DFT results

With PET-OMAD-S (machine-learned potential), we obtain for Ta2NbN3 (space group No. 155) a cell volume (hexagonal axes) of 191.7 Å³ and a number of atoms in the cell of 18. Calculations on Cd5S2Se2Te (space group No. 160) with PET-OMat-S+D3(BJ) (machine-learned potential) yield a cell volume (hexagonal axes) of 851.3 Å³ and a number of formula units Z of 3. With r2SCAN, we obtain for Ca2ZnAl2Si (space group No. 187) a cell volume V (Z = 1) of 137.6 Å³. Calculations on Ru2CuAl5 (space group No. 25) with PBEsol yield a unit cell volume of 109.7 Å³, a number of formula units Z of 1 and a volume per atom of 13.71 Å³. Calculations on VO2 (space group Fm-3m) with r2SCAN yield a cell volume of 104.5 Å³ and a number of atoms in the cell of 12. Calculations on LiCuZr4Sb6 (space group No. 121) with LDA yield a unit cell volume (24 atoms) of 516.4 Å³ and a volume per atom of 21.52 Å³. Calculations on Cs2TiI3Cl3 (space group Fmm2) with SevenNet-l3i5+D3(BJ) (machine-learned potential) yield a unit cell volume of 1301 Å³ and a number of formula units Z of 4. With revPBE, we obtain for CsCu2I3 (space group No. 63) a unit cell volume (24 atoms) of 1006 Å³. Calculations on Mg3Cu2In (space group No. 123) with PET-OMAD-S (machine-learned potential) yield a unit cell volume of 104.9 Å³, a number of formula units Z of 1 and a volume per atom of 17.48 Å³. With SevenNet-0 (machine-learned potential), we obtain for FeGeSi (space group No. 46) a unit cell volume of 160.9 Å³ and a number of formula units Z of 4. With rigid-ion Morse (force field), we obtain for BaTiO3 (barium metatitanate) (space group No. 6) (remark: doubtful) a cell volume V (5 atoms) of 64.12 Å³. Calculations on Zr3Au4Al2 (space group No. 12) with r2SCAN yield a cell volume V (18 atoms) of 328.7 Å³ and a volume per atom of 18.26 Å³. Calculations on HfZrSn2O8 (space group Pmmm) with PBE yield a conventional cell volume of 153.6 Å³ and a number of atoms in the cell of 12. Calculations on Co5Ru3 (space group No. 187) with PET-OMat-S (machine-learned potential) yield a volume of the unit cell (Z = 1) of 97.86 Å³. With PBEsol, we obtain for rock-salt cobaltous oxide a unit cell volume of 69.84 Å³ and a number of formula units Z of 4. With HSE06, we obtain for WIrCu4 (space group No. 216) a unit cell volume of 296.1 Å³, a number of atoms in the cell of 24 and a volume per atom of 12.34 Å³. Calculations on wurtzite copper monochloride (space group No. 186) with GFN1-xTB (tight binding) yield a volume of the unit cell of 83.66 Å³, a number of formula units Z of 2 and a volume per atom of 20.91 Å³. Calculations on ScAu5 (space group No. 189) with r2SCAN yield a volume of the conventional unit cell (Z = 1) of 107.3 Å³ and a volume per atom of 17.88 Å³. Calculations on Ba3Sr3Ca8 (space group No. 12) with r2SCAN yield a unit-cell volume of 1419 Å³ and a number of formula units Z of 2. Calculations on Cu6Si (space group No. 166) with LDA yield a unit cell volume (hexagonal axes, 21 atoms) of 232.8 Å³. Calculations on TbCo12B6 (space group No. 166) with PBE yield a unit-cell volume (hexagonal axes, Z = 3) of 564.3 Å³. Calculations on Zr2ZnAl3 (space group No. 194) with HSE06 yield a unit-cell volume (Z = 2) of 208.4 Å³. With r2SCAN, we obtain for BaCaPt (space group No. 62) a cell volume V of 368.8 Å³ and a number of formula units Z of 4. Calculations on Hg2PoSe (space group No. 122) with r2SCAN+rVV10 yield a volume of the unit cell (Z = 4) of 531.7 Å³.